Sc3Ni4Al2Si2 (space group Immm) by PBE → unit cell volume 330.4 Å³, number of atoms in the cell 22
Sr4MgTi3O12 (space group Im-3m) by r²SCAN → unit cell volume (40 atoms) 487.2 Å³
Hf₃NbC₂Si₂ (space group P6̄m2) by r²SCAN → conventional cell volume (Z = 2) 240.1 Å³, volume per atom 15.01 Å³
sodium thallium iron selenide NaTlFe₂Se₄ (space group C2) by PBEsol → unit cell volume (Z = 2) 377.7 Å³, volume per atom 23.61 Å³
intermetallic ScTa₅ (space group Cmmm) by HSE03+SOC → unit cell volume (12 atoms) 225.9 Å³
K₄In₄As₃P (space group P1) by r²SCAN → unit-cell volume (12 atoms) 368.0 Å³
Mg3ZnAl3 (space group P63/m) by r²SCAN → unit cell volume 253.4 Å³, number of atoms in the cell 14, volume per atom 18.10 Å³
sodium copper iron oxide Na₂CuFe₃O₈ (space group P2) by r²SCAN → cell volume V 164.9 Å³, number of formula units Z 1, volume per atom 11.78 Å³
barium manganese oxide Ba₂Mn₂O₅ (space group I4/mmm) by r2SCAN+U → unit cell volume 253.4 Å³, number of atoms in the cell 18
Mn5Ga2Si (space group Cmcm) by r²SCAN → cell volume 449.6 Å³, number of formula units Z 4, volume per atom 14.05 Å³
MgTeO₄ (space group I4̄) by PBEsol → volume of the conventional unit cell 260.5 Å³, number of formula units Z 2
europium technetium hydride EuTcH₈ (space group I4mm) by r²SCAN → volume of the unit cell (Z = 2) 177.6 Å³
thorium rhenium carbide ThRe₂C₃ (space group Cmmm) by r²SCAN → cell volume V (Z = 2) 170.3 Å³
C26H32B2N2P2 (space group P-1) by r2SCAN+rVV10 → unit cell volume (Z = 1) 613.8 Å³
potassium titanium selenide K₂TiSe₃ (space group C2/c) by r2SCAN+rVV10 → cell volume V 702.7 Å³, number of formula units Z 4
Ge3AsTe3 (space group R3m) by rev-vdW-DF2 → cell volume V (hexagonal axes) 1121 Å³, number of formula units Z 6
rubidium lithium zinc selenide RbLiZnSe₂ (space group I4̄m2) by optB86b-vdW → volume of the unit cell 240.6 Å³, number of atoms in the cell 10
lithium silver hydride Li₃AgH₄ (space group R3̄m) by PBEsol → unit cell volume (hexagonal axes, 24 atoms) 206.3 Å³
CrZrHfN3 (space group P3m1) by PET-OMat-S (machine-learned potential) → volume of the unit cell (Z = 1) 64.82 Å³
intermetallic TaMo₃ (space group Immm) by MACE-MPA-0 (machine-learned potential) → conventional cell volume (Z = 2) 130.1 Å³
titanium gold boride Ti₂AuB₂ (space group Cmmm) by PBEsol → volume of the unit cell 115.3 Å³, number of formula units Z 2, volume per atom 11.53 Å³
TlI-type AgCl (space group Cmcm) by LDA → unit cell volume (8 atoms) 148.6 Å³, volume per atom 18.57 Å³
C (space group C2/m) by PBEsol → unit cell volume 72.73 Å³, number of atoms in the cell 12, volume per atom 6.061 Å³
cubic perovskite BaNbO₃ (space group Pm3̄m) by HSE06 → volume of the unit cell 67.91 Å³, number of formula units Z 1